Simulation summary

Compound & Symmetry & Functional & Result \\
\hline
orthorhombic Ti2RhCu2Ge2Si2 & Pnma, no. 62 & r2SCAN & volume of the conventional unit cell (Z = 4) 517.0 Å³ \\
BiCuTe2 & P3m1 & r2SCAN & volume of the conventional unit cell 118.5 Å³; number of formula units Z 1 \\
orthorhombic La3Cu2Sn2 & Immm, no. 71 & r2SCAN & volume of the conventional unit cell 386.5 Å³; number of formula units Z 2 \\
tetragonal HfZrIn & P4/nmm, no. 129 & PBEsol & volume of the conventional unit cell 134.2 Å³; number of atoms in the cell 6 \\
Cd2HgSeTe2 & Imm2 & r²SCAN+D4+SOC & volume of the conventional unit cell (12 atoms) 391.9 Å³ \\
Mg2La2Sb2N & I4/mmm & mBEEF & volume of the conventional unit cell 332.9 Å³; number of formula units Z 2; volume per atom 23.78 Å³ \\
orthorhombic Pb2TiZrO6 & Pmm2, no. 25 & SevenNet-0 (machine-learned potential) & volume of the conventional unit cell (10 atoms) 145.0 Å³ \\
ScSbO4 & C2/m & r2SCAN & volume of the conventional unit cell 329.1 Å³; number of atoms in the cell 24 \\
rhombohedral CdB2PbO6 & R-3, no. 148 & PET-OMat-S (machine-learned potential) & volume of the conventional unit cell (hexagonal axes) 355.0 Å³; number of formula units Z 3 \\
tetragonal In2Te3 & I41/amd, no. 141 & PBE+D3(BJ) & volume of the conventional unit cell 587.4 Å³; number of atoms in the cell 20 \\
tetragonal CoAuSn4 & P4/mmm, no. 123 & LDA & volume of the conventional unit cell (6 atoms) 128.1 Å³ \\
orthorhombic Pb2SnSe3 & Fmmm, no. 69 & PBEsol & volume of the conventional unit cell (24 atoms) 664.8 Å³ \\
rhombohedral Ca4Ga2Al & R-3m, no. 166 & SevenNet-0 (machine-learned potential) & volume of the conventional unit cell (hexagonal axes, 21 atoms) 605.7 Å³ \\
tetragonal Ti3CoPd2 & P4/mmm, no. 123 & EAM (force field) & volume of the conventional unit cell (6 atoms) 94.78 Å³ \\
SrPdFeAl5 & Imm2 & PBEsol & volume of the conventional unit cell 288.1 Å³; number of atoms in the cell 16 \\
orthorhombic AgSb2O6 & Imma, no. 74 & r2SCAN & volume of the conventional unit cell 535.7 Å³; number of atoms in the cell 36 \\